Simulation summary

ZnNbCl7 (P1, triclinic) by r2SCAN+D4 => cell volume 233.5 Å³, number of atoms in the cell 9, volume per atom 25.94 Å³
Pd3Au3Al (Cmmm) by r²SCAN => cell volume 468.7 Å³, number of atoms in the cell 28
SrMn(BO3)2 (R-3) by r2SCAN+U => unit cell volume (hexagonal axes, Z = 3) 326.1 Å³
ordered InP0.8As0.2 (Cm, monoclinic) by GGA-PBEsol => volume of the conventional unit cell 518.8 Å³, number of atoms in the cell 20
Sr2Ca3IrPd (P-1, triclinic) by r²SCAN => volume of the conventional unit cell (Z = 2) 433.6 Å³
Hf3ZrSe8 (C2/m, monoclinic) by r2SCAN+D3(BJ) => cell volume V 604.6 Å³, number of formula units Z 2
CoNb (P4/mmm, tetragonal) by SOGGA => unit-cell volume 26.92 Å³, number of atoms in the cell 2
Ir5In2Sn5 (I4mm) by r²SCAN => conventional cell volume (24 atoms) 477.8 Å³